Simulation summary

Formula; Space group; Theory; Result
Ra2AgScO4; P4/mmm, no. 123; DFT-HSE06; "calculated least direct gap 3.44 eV; calculated band gap with spin-orbit coupling 3.15 eV; calculated least direct gap with spin-orbit coupling 3.44 eV"
Ba5Bi2O2; P4/mmm, no. 123; GW (G₀W₀@r2SCAN); "calculated least direct gap 1.07 eV; quasiparticle weight at valence top 0.76; quasiparticle weight at conduction bottom 0.77"
CaYTa2O3N3; R3, no. 146; DFT-HSE06; "calculated least direct gap 3.26 eV; calculated band gap with spin-orbit coupling 3.01 eV; density 7.72 g/cm³; energy above competing phases 54 meV/atom"
Cs2LiIr(CN)6; Fm-3m, no. 225; DFT-r2SCAN; "calculated least direct gap 6.09 eV; calculated band gap with spin-orbit coupling 5.71 eV"
Li4Ta2O7; P-1, no. 2; DFT-HSE06; "calculated least direct gap 5.59 eV; calculated band gap with spin-orbit coupling 5.57 eV"
KVO2F2; P21/m, no. 11; DFT-HSE06; "calculated least direct gap 3.88 eV; calculated band gap with spin-orbit coupling 3.54 eV"
C16H13N3; P-1; r2SCAN+rVV10; calculated least direct gap 2.11 eV
Ag3TeSe3Br; R3m, no. 160; DFT-HSE06; "calculated least direct gap 1.92 eV; calculated band gap with spin-orbit coupling 1.62 eV; calculated least direct gap with spin-orbit coupling 1.78 eV"
C5H6Cl3GeN; P21/c; r2SCAN+rVV10; calculated least direct gap 2.67 eV
CdFe3(CO3)4; P1, no. 1; DFT-HSE06; calculated least direct gap 3.32 eV
Cs2Ce2PaSe6; C2/m; DFT-HSE06; calculated least direct gap 2.13 eV
Ca3GaN3; P63/m, no. 176; GW (G₀W₀@r2SCAN); "calculated least direct gap 2.18 eV; quasiparticle weight at valence top 0.72; quasiparticle weight at conduction bottom 0.79; calculated band gap with spin-orbit coupling 1.91 eV; calculated least direct gap with spin-orbit coupling 2.18 eV"
Y6RuBr10; P-1, no. 2; DFT-HSE06; calculated least direct gap 0.69 eV
RbPO3; Pnma, no. 62; DFT-HSE06; calculated least direct gap 6.84 eV
MgBeSn2As4; I-4, no. 82; DFT-HSE06; "calculated least direct gap 1.27 eV; calculated band gap with spin-orbit coupling 1.15 eV; calculated least direct gap with spin-orbit coupling 1.15 eV"
TiNb3O6; R-3, no. 148; DFT-HSE06; "calculated least direct gap 1.54 eV; calculated band gap with spin-orbit coupling 1.37 eV"